{"compound": "monoclinic O2Si", "space_group": "C2, no. 5", "system": "ε_biax = -2.4% in the (010) plane, all other strains zero", "method": "HISS", "min. optical phonon freq. at Γ (imag. as negative) [cm⁻¹]": 37.12}
{"compound": "In4GeBi2S", "space_group": "I-42m", "system": "on the lattice of In4GeSb2S", "method": "r2SCAN", "min. optical phonon freq. at Γ (imag. as negative) [cm⁻¹]": 26.04}
{"compound": "cubic HKPd2", "space_group": "Fd-3m, no. 227", "method": "PBEsol", "min. optical phonon freq. at Γ (imag. as negative) [cm⁻¹]": 67.24, "birefringence Δn (ne − no)": 0.000}
{"compound": "KNa3Te2", "space_group": "P-4m2", "method": "AM05", "min. optical phonon freq. at Γ (imag. as negative) [cm⁻¹]": 62.81}
{"compound": "TiGeO4", "space_group": "Cmmm", "system": "-0.75% uniaxial strain along [001]", "method": "PBEsol", "min. optical phonon freq. at Γ (imag. as negative) [cm⁻¹]": 123.7, "mean phonon thermal conductivity κph at a temperature of 300 K [W/(m·K)]": 20.49, "lattice thermal conductivity (κxx + κyy + κzz)/3 at 300 K with one isotope per element [W/(m·K)]": 20.86}
{"compound": "tetragonal Pt2RhSn", "space_group": "P4/mmm, no. 123", "system": "uniaxial [110] strain of +2.4%, laterally clamped", "method": "PBEsol", "min. optical phonon freq. at Γ (imag. as negative) [cm⁻¹]": 94.31}
{"compound": "monoclinic AlO4W", "space_group": "C2/m, no. 12", "system": "+2% (001) biaxial strain", "method": "PET-OMAD-S+D3(BJ) (machine-learned potential)", "min. optical phonon freq. at Γ (imag. as negative) [cm⁻¹]": 158.7}
{"compound": "orthorhombic HgS2Zn", "space_group": "Pmn21, no. 31", "system": "-0.75% (001) biaxial strain", "method": "PET-OMAD-S (machine-learned potential)", "min. optical phonon freq. at Γ (imag. as negative) [cm⁻¹]": 17.84}
{"compound": "rhombohedral Hg4Se3Te", "space_group": "R3m, no. 160", "system": "+1.2% (11-20) biaxial strain", "method": "PBEsol", "min. optical phonon freq. at Γ (imag. as negative) [cm⁻¹]": 18.19}
{"compound": "monoclinic Ag2NiO4Pt", "space_group": "P2/m, no. 10", "system": "uniaxial [010] strain of +3%, laterally clamped", "method": "r2SCAN", "min. optical phonon freq. at Γ (imag. as negative) [cm⁻¹]": 14.23}
{"compound": "tetragonal AgBiCaO4", "space_group": "I-4, no. 82", "method": "PBEsol", "min. optical phonon freq. at Γ (imag. as negative) [cm⁻¹]": 37.93}
{"compound": "half-Heusler CuMgBi", "space_group": "F-43m", "system": "at 3 GPa", "method": "SG4", "min. optical phonon freq. at Γ (imag. as negative) [cm⁻¹]": 158.5}